Within r²SCAN+rVV10 shifted to the HSE06 gap, Rb3Ac3NpS8 (R-3m) is found to have an onset of direct absorption at 1 per μm of 3.06 eV, a theoretical onset above band gap of 0.35 eV, an onset of direct absorption at 10 per μm of 4.11 eV, a direct absorption at 589 nm of 0.00 per μm and an efficiency of an ideal solar cell 0.5 μm thick by direct absorption of 2.2 %.

BaAg5Sn7 (Imm2) was studied in DFT (r2SCAN), where its electrons per atom (filled shells, Ba 5p) equals 6.0, its band centre from the Fermi level (filled shells, Ba 5p) equals -14.07 eV, its electrons per atom (filled shells, Ag 4d) equals 9.8, its band centre from the Fermi level (filled shells, Ag 4d) equals -5.14 eV, its electrons per atom (filled shells, Sn 5s) equals 1.7 and its band centre from the Fermi level (filled shells, Sn 5s) equals -6.98 eV.

Within r²SCAN+rVV10 shifted to the HSE06 gap, C10H8BCl2N2 (P-1) is found to have a theoretical onset above band gap of 0.07 eV and an efficiency of an ideal solar cell 0.5 μm thick by direct absorption of 2.9 %.

Ti2TaCo3 (P4/mmm) was studied in DFT (r2SCAN), where its log moment slope with log volume equals 1.44 and its hydrostatic bulk modulus equals 179 GPa.

Within DFT (r2SCAN), Cu2HgSiS4 (I-42m) is found to have a specific heat at 300 K of 0.372 J/(g K).

Within r²SCAN+rVV10, NH4BC4N4 (I41/a) is found to have an electrons per atom (filled shells, N 2p) of 3.7 and a band centre from the valence band top (filled shells, N 2p) of -1.76 eV.

CuPtAsSe2 (Cmc21) was studied in DFT (r2SCAN), where its electrons per atom (filled shells, Cu 3d) equals 9.7, its band centre from the Fermi level (filled shells, Cu 3d) equals -2.54 eV, its electrons per atom (filled shells, Pt 5d) equals 8.6, its band centre from the Fermi level (filled shells, Pt 5d) equals -4.55 eV, its electrons per atom (filled shells, As 4s) equals 1.7 and its band centre from the Fermi level (filled shells, As 4s) equals -11.85 eV.

AlY (Pm-3m) was studied in DFT-PBEsol, where its volume equals 22.6 Å³ per atom.

Ru2Te5 (Pbcn) was studied in Meep, on r²SCAN+rVV10, where its wire-grid extinction ratio at 365 nm equals 43.2 dB and its wire-grid transmittance at 365 nm equals 63 %.

Within N12, Sc5Bi4Te (I4/m) is found to have a density of states within about 0.4 eV of the Fermi level of 0.406 states/eV per atom.

Within hybrid DFT (HSE06), Mn2Br3F (C2/m) is found to have a theoretical layer band gap of 4.40 eV.

Within hybrid DFT (HSE06), a Cl(O) center in BiO(IO3) (Pca21) (position 4a, x/a = 0.15, y/b = 0.7, z/c = 0.23) is found to have a transition level above valence band (+1/-1) of 2.57 eV and a transition level below conduction band (+1/-1) of 0.97 eV.

Within MACE-MPA-0 (machine-learned potential), PbB2S4 (I422) (remark: without LO-TO splitting) is found to have a highest zone-center phonon of 685 cm⁻¹.

Within DFT (r2SCAN), LiBa3Ca4 (R-3m) is found to have a density of 2.47 g/cm³, a cohesive energy of 1.91 eV/atom and a states at Fermi level of 1.32 per eV per atom.

Within DFT (r2SCAN), MgAuAl (P-62m) is found to have an absorption of a small sphere in water (400 to 700 nm) of 16 μm²/μm³ and an absorption of a small sphere in water (700 to 1350 nm) of 2.3 μm²/μm³.

Within DFT-PBEsol, Ta2WGe6 (C222) is found to have a bulk modulus of 173 GPa.

Within DFT (r2SCAN), Sr2Pd4Sn3 (Cmce) is found to have a unscreened plasma energy of free electrons of 3.72 eV, a least unscreened plasma energy over polarisations of 3.64 eV, a lowest plasmon of 12.07 eV, a plasmonic quality −ε1/ε2 at 633 nm of 0.77, a sunlight absorbed by an opaque piece of 37 % and a daylight through a 10 nm film of 42 %.

Within r²SCAN+U, Gd3UO4Cl4 (Pmm2) is found to have an energy above hull of 7 meV/atom and a density of 7.09 g/cm³.

RbHSO4 (P21/c) was studied in DFT (r2SCAN), where its rms displacement at 298 K (S, a) equals 0.133 Å, its rms displacement at 298 K (S, b) equals 0.128 Å, its rms displacement at 298 K (S, c) equals 0.136 Å, its rms displacement at 298 K (O, a) equals 0.179 Å, its rms displacement at 298 K (O, b) equals 0.179 Å and its rms displacement at 298 K (O, c) equals 0.184 Å.

Within DD-RSH-CAM, Ba2H3Br (P-3m1) is found to have a theoretical band gap of 3.95 eV.

Ag2CuAsO4 (P1) was studied in DFT (r2SCAN), where its volume equals 13.5 Å³ per atom.

filled skutterudite BaRu4As12 was studied in DFT (r2SCAN), where its interband ε2 (0.5 eV) equals 40, its interband ε2 (0.75 eV) equals 22, its interband ε2 (1 eV) equals 10, its interband ε2 (1.25 eV) equals 9.3, its interband ε2 (1.5 eV) equals 6.9 and its interband ε2 (2 eV) equals 5.4.

Within hybrid DFT (HSE06), a Sb(Te) center in rock-salt PbTe is found to have a transition level above valence band (0/-1) of 0.00 eV and a transition level below conduction band (0/-1) of 1.15 eV.

The (100) surface of SrFe2O4 (P21) was studied in r²SCAN+U, where its surface energy equals 0.97 J/m².